At the HSE06 hybrid DFT level, AuGaO2 [R-3m, #166] shows a cell volume per atom of 12.0 Å³/atom. According to MACE-MPA-0 (machine-learned potential), InAl3P3Sb [P3m1, #156] (at the lattice parameters of GaAl3P3Sb) has a lowest Γ-point phonon frequency excluding acoustic modes (imaginary reported as negative) of 43.63 cm^-1. At the r2SCAN with spin–orbit coupling level, Rb2PdC2 [P-3m1] shows an undoped electrical conductivity over relaxation time at 900 K of 0.0012 ×10¹⁸ per Ω m s. At the r2SCAN with HSE06 band edges level, a substitutional Cl impurity at the O site in CaIrO3-type magnesium metagermanate (Wyckoff position 8f (0, 0.37, 0.56), at the chemical potential limit most favorable to the defect) (remark: further charges may be stable) shows a formation energy in the +1 charge state with the Fermi level at the valence band maximum of -0.32 eV and a formation energy in the -1 charge state with the Fermi level at the valence band maximum of 9.14 eV. According to HSE06 hybrid DFT, ScTi3Bi2P2 [P3m1, #156] (ordered, space group P3m1, 26% unlike pairs) has a calculated band-gap energy of 0.00 eV. At the r2SCAN meta-GGA level, PbHgHF6 [P1, #1] shows a heat of formation of -1.85 eV atom⁻¹. According to r2SCAN with HSE06 band edges, Na on Ba's site in Ba2Si [Pnma] (site 4c at 0.15 0.25 0.58, in the growth that favours it most) has a defect formation energy with EF halfway between the VBM and CBM of 0.53 eV. According to r2SCAN+rVV10, Ca8Bi5As [I-4, #82] has a ⟨q_Bader⟩(Ca) of 1.37 e, a ⟨q_Bader⟩(Bi) of -1.78 e and a ⟨q_Bader⟩(As) of -2.04 e. According to r2SCAN meta-GGA, β-HfMo2O8 [C2/c] has a calculated band-gap energy of 3.32 eV. According to r2SCAN meta-GGA, CdSiAsP [Cc, #9] has a one-dimensional r.m.s. amplitude of vibration of cadmium atoms at 298 K of 0.116 Å, a one-dimensional r.m.s. amplitude of vibration of silicon atoms at 298 K of 0.086 Å, a one-dimensional r.m.s. amplitude of vibration of arsenic atoms at 298 K of 0.092 Å and a one-dimensional r.m.s. amplitude of vibration of phosphorus atoms at 298 K of 0.091 Å. According to r2SCAN+U, NpTi2O6 [C2/m, #12] has a magnetic moment per atom of 0.33 Bohr magnetons per atom. According to r2SCAN+rVV10, CsInSe2 [C2/c, #15] has a C44 of 7.7 GPa, a C55 of 7.7 GPa, a C66 of 19.0 GPa, a C15 of 0.1 GPa, a C25 of 0.1 GPa and a C35 of 0.1 GPa.